First-principles data

| compound | space group | case | theory | remark | result |
|---|---|---|---|---|---|
| CoV2O6 | C2/c | - | r2SCAN+U | - | E_above_hull 0.0 meV atom⁻¹; theoretical density 3.56 g cm⁻³ |
| NpIn₂Cl₃F₃ | Amm2 | - | r2SCAN | - | E_above_hull 179 meV atom⁻¹; cohesive energy (E_coh) 4.08 eV/atom; theoretical density 5.23 g cm⁻³ |
| Al₃NiRh₂Zr₂Hf | Cm | neutral Rh vacancy, periodic cell with 27 atoms | PBEsol | - | DOS within ~0.4 eV of E_F 0.592 states/eV per atom |
| intermetallic La₄Al | C2/m | - | r2SCAN | - | electric field gradient V_zz at Al 1.12 ×10²¹ V/m²; abs(C_Q) for Al 3.98 MHz; highest Al NQR frequency 1.19 MHz |
| intermetallic CaGa₅ | I4/mmm | - | r2SCAN | - | formation energy from the elements -0.3 eV/atom |
| GaAuAgBO₄ | I4̄ | - | r2SCAN | - | volume per atom 11 Å^3/atom |
| Al₀.₆₄Na₀.₂₆Si₀.₁O₁.₂₉ glass | - | - | r2SCAN+rVV10 | a learned potential made the glass; this method failed its lab check; its conductivities tend to be low | Allen–Feldman thermal conductivity κ_AF at T = 100 K 0.501 W/mK; Allen–Feldman thermal conductivity κ_AF at T = 150 K 0.732 W/mK; Allen–Feldman thermal conductivity κ_AF at T = 200 K 0.894 W/mK; Allen–Feldman thermal conductivity κ_AF at T = 250 K 1.01 W/mK; Allen–Feldman thermal conductivity κ_AF at T = 400 K 1.20 W/mK; Allen–Feldman thermal conductivity κ_AF at T = 500 K 1.26 W/mK |
| Th₄P₃S | R3̄m | - | r2SCAN | - | average Th Bader charge 1.86 e; average P Bader charge -1.93 e; average S Bader charge -1.66 e |
| francium gadolinium molybdenum oxide FrGdMo₂O₈ | P2/c | - | HSE06 | - | computed E_g^dir 5.08 eV; computed SOC-corrected band gap 5.07 eV |
| Tl3MoBr7 | Cm | - | r2SCAN+U+rVV10 | - | occupied Br 4p band center relative to the valence band maximum -2.54 eV |
| Y3Si3O10F | P21/c | - | r2SCAN | - | conduction-band effective mass 0.69 m₀ |
| CeCN₂F | Cmcm | - | r2SCAN shifted to the HSE06 gap | - | n(0) 1.93; optical dielectric constant 3.71; RI at 589 nm 1.96; long-wavelength birefringence 0.340; Δn at 589 nm 0.360; ν_d 38 |